Computed values

According to r²SCAN, HgInNa (No. 187) has an interband part of Im ε(ω) at a photon energy of 0.5 eV of 9.8, an interband part of Im ε(ω) at a photon energy of 0.75 eV of 8.8, an interband part of Im ε(ω) at a photon energy of 1 eV of 7.5, an interband part of Im ε(ω) at a photon energy of 1.25 eV of 15, an interband part of Im ε(ω) at a photon energy of 1.5 eV of 25 and an interband part of Im ε(ω) at a photon energy of 2 eV of 34.

At the r²SCAN level, Ag4Al4Ba (No. 137) shows an interband part of Im ε(ω) at a photon energy of 0.5 eV of 88, an interband part of Im ε(ω) at a photon energy of 0.75 eV of 54, an interband part of Im ε(ω) at a photon energy of 1 eV of 28, an interband part of Im ε(ω) at a photon energy of 1.25 eV of 21, an interband part of Im ε(ω) at a photon energy of 1.5 eV of 21 and an interband part of Im ε(ω) at a photon energy of 2 eV of 24.

At the r²SCAN level, In3NiPt2Y3 (No. 189) shows an interband part of Im ε(ω) at a photon energy of 3 eV of 12 and an interband part of Im ε(ω) at a photon energy of 5 eV of 7.7.

According to r2SCAN+U, V6O13 (C2/m) has an interband part of Im ε(ω) at a photon energy of 0.5 eV of 1.9, an interband part of Im ε(ω) at a photon energy of 0.75 eV of 1.4, an interband part of Im ε(ω) at a photon energy of 1 eV of 5.2, an interband part of Im ε(ω) at a photon energy of 1.25 eV of 6.3, an interband part of Im ε(ω) at a photon energy of 1.5 eV of 4.2 and an interband part of Im ε(ω) at a photon energy of 2 eV of 3.2.

At the r²SCAN level, Ba2Pt4Ge3As (P-4m2) shows an interband part of Im ε(ω) at a photon energy of 3 eV of 6.9 and an interband part of Im ε(ω) at a photon energy of 5 eV of 7.8.

At the r²SCAN level, Mg6Pt2Sn (No. 71) shows an interband part of Im ε(ω) at a photon energy of 0.5 eV of 133, an interband part of Im ε(ω) at a photon energy of 0.75 eV of 87, an interband part of Im ε(ω) at a photon energy of 1 eV of 57, an interband part of Im ε(ω) at a photon energy of 1.25 eV of 39, an interband part of Im ε(ω) at a photon energy of 1.5 eV of 28 and an interband part of Im ε(ω) at a photon energy of 2 eV of 16.

At the r²SCAN level, MgRh2Sc4 (No. 166) shows an interband part of Im ε(ω) at a photon energy of 3 eV of 16 and an interband part of Im ε(ω) at a photon energy of 5 eV of 8.4.

At the r²SCAN level, HfRhTi (No. 129) shows an interband part of Im ε(ω) at a photon energy of 0.5 eV of 80, an interband part of Im ε(ω) at a photon energy of 0.75 eV of 51, an interband part of Im ε(ω) at a photon energy of 1 eV of 38, an interband part of Im ε(ω) at a photon energy of 1.25 eV of 32, an interband part of Im ε(ω) at a photon energy of 1.5 eV of 27 and an interband part of Im ε(ω) at a photon energy of 2 eV of 30.